DFT results

When AlGaCu2S4 in I-4, tetragonal (-3% [110] uniaxial strain) is calculated with PBEsol, the hole effective mass (harmonic mean over directions) is 0.533 mₑ, the strain energy per atom is 5.413 meV atom⁻¹ and the uniaxial tensile stress (negative in compression) is -3.084 GPa.
We ran r2SCAN+rVV10 with HSE06 band edges on a selenium antisite on the arsenic site in LaSrAsSe in R3m, rhombohedral and found that its (+/0) charge transition level above the VBM is 1.35 eV and its donor ionization energy (+/0) is 0.02 eV.
We ran r2SCAN+rVV10 on Ni3Ba2 in P-3m1, trigonal and found that its exfoliation energy per unit area is 42.2 meV/Å^2 and its E_exf (no vdW term) is 33.0 meV/Å^2.
When Ga2Mg4Ca in P42/mnm, tetragonal is calculated with isotropic Eliashberg theory in r2SCAN, the superconducting Tc within the isotropic approximation to Eliashberg theory is 1.4 K.
We ran r2SCAN+rVV10 on KBe6IBr12 in R-3 and found that its cell volume per atom is 28.1 Å3/atom.
When Ni2TmSi2 in I4/mmm, tetragonal is calculated with r2SCAN, the 450 nm reflectance is 38 %, the 550 nm reflectance is 42 %, the 633 nm reflectance is 50 % and the 650 nm reflectance is 53 %.
When BL BiOBr is calculated with r2SCAN+rVV10, the work of separation W_sep is 0.308 J m⁻², the shear-mode force constant per unit area is 25.3 GPa/nm and the vdW gap between facing atomic planes is 2.60 angstrom.
When TcRb3O3 in Cmcm, orthorhombic is calculated with HSE06, the calculated Eg^dir is 3.09 eV.
When Pb4Pd5CoSe4 in P2/m, monoclinic (double counting: fixed, bands: pbesol, kelvin: 600) is calculated with PBEsol+DMFT at 600 K with a fixed double counting, the magnetic-ion share of the DMFT DOS at the gap edge where that share is smaller (0 if gapless or if a wide band sets the gap) is 0.00 %.
When Sc6GaBi in P4/mmm is calculated with r2SCAN+rVV10, the elastic shear modulus is 40 GPa and the Young's modulus is 100 GPa.
We ran PET-MAD-S 1.6 (machine-learned potential) on Ni2CuSn in I4/mmm (+2% biaxial strain in the (001) plane, other dimensions held) and found that its frequency of the lowest Γ-point optical mode (negative values denote imaginary frequencies) is 129.1 cm-1.
When CZTS (Cu2ZnSnS4) in I-4, tetragonal is calculated with WC, the frequency of the lowest Γ-point optical mode (negative values denote imaginary frequencies) is 76.54 cm-1.